DFT results

La₂AgGa₁₀ [I4/mmm, no. 139] | r2SCAN | energy above hull: 0.0 meV/atom | cohesive energy: 3.46 eV/atom | states at Fermi level: 0.25 per eV per atom | unenhanced Sommerfeld coefficient: 7.7 mJ/(mol K²) | density: 6.90 g/cm³
Na₃WO₄F [Pnma, no. 62] | r2SCAN | vibrational entropy (50 K): 23.4 J/(mol K) | vibrational entropy (100 K): 72.0 J/(mol K) | vibrational entropy (200 K): 162.0 J/(mol K) | vibrational entropy (298 K): 230.4 J/(mol K) | vibrational entropy (600 K): 368.1 J/(mol K) | vibrational entropy (1000 K): 477.9 J/(mol K)
PtNi₂In₄ [R3̄m, no. 166] | PBEsol+DMFT | electronic heat capacity coefficient γ: 10.472 mJ/(mol K²)
Sr4Rh3P [Pmm2] | PBEsol+DMFT | electronic heat capacity coefficient γ: 11.976 mJ/(mol K²)
TaNbMoAu [F4̄3m, no. 216] | PBEsol+DMFT | electronic heat capacity coefficient γ: 8.304 mJ/(mol K²)
chalcopyrite ZnSnAs2 [I-42d] | r2SCAN+rVV10 | isochoric heat capacity (50 K): 32.8 J/(mol K) | isochoric heat capacity (100 K): 64.8 J/(mol K) | isochoric heat capacity (200 K): 88.0 J/(mol K) | isochoric heat capacity (298 K): 94.0 J/(mol K) | isochoric heat capacity (600 K): 98.4 J/(mol K) | isochoric heat capacity (1000 K): 99.2 J/(mol K) [experimental value: heat capacity 96.4 J/(mol K)]
2H-ZnSe, 2 GPa | PET-OMAD-S (machine-learned potential) | entropy at 298.15 K: 71.88 J/(mol K) [experimental value: ZnSe (α, F-43m) at ambient pressure: standard entropy 71.94 J/(mol K) (298.15 K)]
Mg₆ZrSn [Amm2, no. 38] | r2SCAN | energy above hull: 115 meV/atom | cohesive energy: 2.45 eV/atom | states at Fermi level: 0.42 per eV per atom | unenhanced Sommerfeld coefficient: 7.92 mJ/(mol K²) | density: 3.33 g/cm³ | formation energy with spin-orbit coupling: -0.051 eV/atom
Pt₂VMo₂Se₁₀ [P3̄m1, no. 164] | PBEsol+DMFT | electronic heat capacity coefficient γ: 32.76 mJ/(mol K²)
Ba3Mn2O8 [R-3m] | harmonic phonons (r2SCAN, with PBEsol+U's Born charges) | ratio of the lowest phonon gap's upper edge to its lower (1 if there is no gap) by r2SCAN: 1.39 | zero-point energy by r2SCAN: 59.2 meV per atom | vibrational entropy at 298 K by r2SCAN: 341 J/(mol K) | harmonic heat capacity at 298 K by r2SCAN: 257 J/(mol K)
Th2Ni4ZnSi3 [P-4m2] | r2SCAN | energy above hull: 0.0 meV/atom | cohesive energy: 5.36 eV/atom | states at Fermi level: 0.65 per eV per atom | unenhanced Sommerfeld coefficient: 15.3 mJ/(mol K²) | density: 8.91 g/cm³ | formation energy with spin-orbit coupling: -0.764 eV/atom
Zr35Ti36IrAl36 [R-3m], element: Ir | r2SCAN, harmonic | zero-point energy by r2SCAN: 38.4 meV per atom | vibrational entropy at 298 K by r2SCAN: 3089 J/(mol K) | mean frequency of Ir's vibrations by r2SCAN: 50 cm⁻¹ | mean force constant of Ir by r2SCAN: 41 N/m | root-mean-square displacement of Ir along one axis at 0 K by r2SCAN: 0.0474 Å | root-mean-square displacement of Ir along one axis at 298 K by r2SCAN: 0.167 Å
Sc₂OSe₂ [C2/m, no. 12] | r2SCAN | vibrational entropy (50 K): 11.5 J/(mol K) | vibrational entropy (100 K): 43.0 J/(mol K) | vibrational entropy (200 K): 100.5 J/(mol K) | vibrational entropy (298 K): 142.0 J/(mol K) | vibrational entropy (600 K): 223.5 J/(mol K) | vibrational entropy (1000 K): 286.0 J/(mol K)
BaPd₂Ga₂ [I4/mmm, no. 139] | r2SCAN | energy above hull: 96 meV/atom | cohesive energy: 3.83 eV/atom | states at Fermi level: 0.55 per eV per atom | unenhanced Sommerfeld coefficient: 6.45 mJ/(mol K²) | density: 7.50 g/cm³
D03-ordered Fe₃Al | r2SCAN | energy above hull: 41 meV/atom | cohesive energy: 4.54 eV/atom | states at Fermi level: 1.13 per eV per atom | unenhanced Sommerfeld coefficient: 10.64 mJ/(mol K²) | density: 6.67 g/cm³ [experimental value: density 6.53 g/cm³]
La₂NiPtN [P2₁/m, no. 11] | r2SCAN | energy above hull: 95 meV/atom | cohesive energy: 5.64 eV/atom | states at Fermi level: 0.54 per eV per atom | unenhanced Sommerfeld coefficient: 6.40 mJ/(mol K²) | density: 8.99 g/cm³ | formation energy with spin-orbit coupling: -1.032 eV/atom
Hf2TeS6 [C2/m] | r2SCAN+rVV10 | vibrational entropy (50 K): 39.6 J/(mol K) | vibrational entropy (100 K): 99.9 J/(mol K) | vibrational entropy (200 K): 207.9 J/(mol K) | vibrational entropy (298 K): 286.2 J/(mol K) | vibrational entropy (600 K): 435.6 J/(mol K) | vibrational entropy (1000 K): 549.0 J/(mol K)
K₂RhCl₆ [Fm3̄m, no. 225] | r2SCAN+rVV10 | energy above hull: 0.0 meV/atom | cohesive energy: 3.23 eV/atom | states at Fermi level: 0.61 per eV per atom | unenhanced Sommerfeld coefficient: 12.87 mJ/(mol K²) | density: 2.98 g/cm³
FePdO₄ [I4₁md, no. 109] | r2SCAN+U | vibrational entropy (50 K): 4.2 J/(mol K) | vibrational entropy (100 K): 21.0 J/(mol K) | vibrational entropy (200 K): 64.8 J/(mol K) | vibrational entropy (298 K): 105.0 J/(mol K) | vibrational entropy (600 K): 194.4 J/(mol K) | vibrational entropy (1000 K): 267.0 J/(mol K)
La₂Y₂Sn₂O [I4/mmm, no. 139] | r2SCAN | energy above hull: 0.0 meV/atom | cohesive energy: 5.22 eV/atom | states at Fermi level: 0.34 per eV per atom | unenhanced Sommerfeld coefficient: 5.53 mJ/(mol K²) | density: 6.20 g/cm³ | formation energy with spin-orbit coupling: -1.584 eV/atom
Ti2AlInN [P2/c], 2 + 2 superlattice | PBEsol+DMFT | electronic heat capacity coefficient γ: 6.480 mJ/(mol K²)
MoPt₂ [Immm, no. 71] | PBEsol+DMFT | electronic heat capacity coefficient γ: 4.710 mJ/(mol K²)
Nb₂MnPt₃ [Cmmm, no. 65] | r2SCAN | energy above hull: 106 meV/atom | cohesive energy: 6.14 eV/atom | states at Fermi level: 0.58 per eV per atom | unenhanced Sommerfeld coefficient: 8.28 mJ/(mol K²) | density: 14.6 g/cm³ | formation energy with spin-orbit coupling: -0.612 eV/atom
HoTiGe [P4/nmm, no. 129] | PBEsol+DMFT | electronic heat capacity coefficient γ: 8.235 mJ/(mol K²)